With MS-B86bl, we obtain for tetragonal Al1 Co2 Rh2 Ti2 Zn1 in P-4m2, #115 (P-4m2 ordering, 33% unlike pairs) (remark: doubtful: it includes the strain energy of another functional's geometry) a total energy with respect to the P-4m2 configuration with 100% unlike-atom pairs of 64.89 meV/atom.